Simulation summary

crystal, symmetry, method, result
MnTiV2O6, P1, r2SCAN+U, occupation n_2p per O atom 5.0; centre of gravity of the occupied O 2p states with respect to the top of the valence band -4.54 eV
C12H16Cl2N4O5, P-1, r2SCAN+rVV10, occupation n_2p per C atom 2.5; centre of gravity of the occupied C 2p states with respect to the top of the valence band -5.39 eV; occupation n_1s per H atom 0.5; centre of gravity of the occupied H 1s states with respect to the top of the valence band -6.81 eV; occupation n_2p per O atom 4.7; centre of gravity of the occupied O 2p states with respect to the top of the valence band -4.04 eV
Bi2TeSeBr2, P3m1, r2SCAN+rVV10, occupation n_6s per Bi atom 2.0; centre of gravity of the occupied Bi 6s states with respect to the top of the valence band -10.18 eV; occupation n_6p per Bi atom 2.3; occupation n_5s per Te atom 1.9; centre of gravity of the occupied Te 5s states with respect to the top of the valence band -10.18 eV; occupation n_5p per Te atom 4.2
TiNiRuIr, Pmmm, DFT (r2SCAN), occupation n_5d per Ir atom 7.9; centroid of the occupied Ir 5d PDOS (EF = 0) -3.38 eV
RbNa5P2, Immm, r2SCAN+rVV10, occupation n_4p per Rb atom 6.0; centre of gravity of the occupied Rb 4p states with respect to the top of the valence band -12.01 eV; occupation n_3p per P atom 4.7; centre of gravity of the occupied P 3p states with respect to the top of the valence band -0.75 eV
Ag2Mo3Te3O16, C2, DFT (r2SCAN), occupation n_4d per Ag atom 9.9; centre of gravity of the occupied Ag 4d states with respect to the top of the valence band -1.28 eV; occupation n_4d per Mo atom 3.4; centre of gravity of the occupied Mo 4d states with respect to the top of the valence band -4.93 eV; occupation n_5s per Te atom 1.4; centre of gravity of the occupied Te 5s states with respect to the top of the valence band -8.66 eV
Y2Rh5AlB2, P4/mbm, DFT (r2SCAN), occupation n_2p per B atom 2.4; centroid of the occupied B 2p PDOS (EF = 0) -4.19 eV
Fe2Pd6Ge, Fmmm, DFT (r2SCAN), occupation n_4p per Ge atom 2.8; centroid of the occupied Ge 4p PDOS (EF = 0) -4.58 eV
Hg3SeS, P2_1/m, r2SCAN+rVV10, occupation n_5d per Hg atom 10; centre of gravity of the occupied Hg 5d states with respect to the top of the valence band -6.55 eV; occupation n_4p per Se atom 4.9; centre of gravity of the occupied Se 4p states with respect to the top of the valence band -2.52 eV; occupation n_3p per S atom 5.0; centre of gravity of the occupied S 3p states with respect to the top of the valence band -2.83 eV
Ba2Tb2Co4O11, P2, r2SCAN+U, occupation n_5p per Ba atom 5.9; centroid of the occupied Ba 5p PDOS (EF = 0) -11.33 eV; occupation n_5d per Tb atom 1.2; centroid of the occupied Tb 5d PDOS (EF = 0) -3.55 eV; occupation n_3d per Co atom 7.0; centroid of the occupied Co 3d PDOS (EF = 0) -3.90 eV
Ca4Cu5O10, Cmme, DFT (r2SCAN), occupation n_3d per Cu atom 9.1; centre of gravity of the occupied Cu 3d states with respect to the top of the valence band -3.19 eV; occupation n_2p per O atom 5.2; centre of gravity of the occupied O 2p states with respect to the top of the valence band -3.47 eV
MgCo2P, Pnma, DFT (r2SCAN), occupation n_3d per Co atom 8.0; centroid of the occupied Co 3d PDOS (EF = 0) -2.15 eV; occupation n_3p per P atom 4.1; centroid of the occupied P 3p PDOS (EF = 0) -5.48 eV
Ba3SrAg, P2_1/m, DFT (r2SCAN), occupation n_5p per Ba atom 6.0; centroid of the occupied Ba 5p PDOS (EF = 0) -14.70 eV; occupation n_4d per Ag atom 9.9; centroid of the occupied Ag 4d PDOS (EF = 0) -5.03 eV
Ag5In, Cmmm, DFT (r2SCAN), occupation n_4d per Ag atom 9.8; centroid of the occupied Ag 4d PDOS (EF = 0) -4.95 eV; occupation n_5s per In atom 1.4; centroid of the occupied In 5s PDOS (EF = 0) -5.85 eV; occupation n_5p per In atom 2.6; centroid of the occupied In 5p PDOS (EF = 0) -3.37 eV
Rb2MgSnTe4, I-42m, r2SCAN+rVV10, occupation n_4p per Rb atom 6.0; centre of gravity of the occupied Rb 4p states with respect to the top of the valence band -10.84 eV; occupation n_5s per Sn atom 1.4; centre of gravity of the occupied Sn 5s states with respect to the top of the valence band -7.36 eV; occupation n_5p per Sn atom 2.3; occupation n_5s per Te atom 1.8
Sc4Pd3Al, P4/mmm, DFT (r2SCAN), occupation n_3d per Sc atom 1.8; centroid of the occupied Sc 3d PDOS (EF = 0) -2.26 eV; occupation n_4d per Pd atom 9.3; centroid of the occupied Pd 4d PDOS (EF = 0) -3.69 eV; occupation n_3p per Al atom 2.5; centroid of the occupied Al 3p PDOS (EF = 0) -2.44 eV
NbPtGa, F-43m, DFT (r2SCAN), occupation n_4d per Nb atom 4.1; centre of gravity of the occupied Nb 4d states with respect to the top of the valence band -2.35 eV; occupation n_5d per Pt atom 8.7; centre of gravity of the occupied Pt 5d states with respect to the top of the valence band -4.32 eV; occupation n_4s per Ga atom 1.2; centre of gravity of the occupied Ga 4s states with respect to the top of the valence band -6.55 eV
Ca2CuZn2Sb3, P63/mmc, r2SCAN+rVV10, occupation n_3d per Cu atom 9.8; centroid of the occupied Cu 3d PDOS (EF = 0) -3.40 eV; occupation n_3d per Zn atom 10; centroid of the occupied Zn 3d PDOS (EF = 0) -8.02 eV; occupation n_5s per Sb atom 1.8; centroid of the occupied Sb 5s PDOS (EF = 0) -10.06 eV
BaPtSb, I41md, r2SCAN+rVV10, occupation n_5p per Sb atom 4.0; centroid of the occupied Sb 5p PDOS (EF = 0) -2.67 eV
C14H12Cl2F3NO5, P1, r2SCAN+rVV10, occupation n_2p per C atom 2.5; centre of gravity of the occupied C 2p states with respect to the top of the valence band -5.12 eV; occupation n_1s per H atom 0.7; centre of gravity of the occupied H 1s states with respect to the top of the valence band -5.36 eV; occupation n_2p per O atom 4.5; centre of gravity of the occupied O 2p states with respect to the top of the valence band -3.54 eV
Nb2CoRu5B2, P4/mbm, DFT (r2SCAN), occupation n_4d per Nb atom 4.0; centroid of the occupied Nb 4d PDOS (EF = 0) -2.98 eV; occupation n_3d per Co atom 7.4; centroid of the occupied Co 3d PDOS (EF = 0) -3.63 eV; occupation n_4d per Ru atom 7.2; centroid of the occupied Ru 4d PDOS (EF = 0) -3.12 eV
CsCl-type YbPd, -, DFT (r2SCAN), occupation n_5d per Yb atom 1.7; centroid of the occupied Yb 5d PDOS (EF = 0) -2.56 eV; occupation n_4f per Yb atom 13.6; centroid of the occupied Yb 4f PDOS (EF = 0) -0.65 eV; occupation n_4d per Pd atom 9.3; centroid of the occupied Pd 4d PDOS (EF = 0) -3.13 eV
YZrFe4Si4, P4/mmm, DFT (r2SCAN), occupation n_4d per Y atom 2.4; centroid of the occupied Y 4d PDOS (EF = 0) -2.98 eV; occupation n_4d per Zr atom 3.2; centroid of the occupied Zr 4d PDOS (EF = 0) -2.69 eV; occupation n_3d per Fe atom 6.8; centroid of the occupied Fe 3d PDOS (EF = 0) -2.96 eV
Ta2Mn3Os, R-3m, DFT (r2SCAN), occupation n_5d per Ta atom 4.1; centroid of the occupied Ta 5d PDOS (EF = 0) -2.44 eV; occupation n_3d per Mn atom 5.8; centroid of the occupied Mn 3d PDOS (EF = 0) -2.37 eV; occupation n_5d per Os atom 7.0; centroid of the occupied Os 5d PDOS (EF = 0) -3.64 eV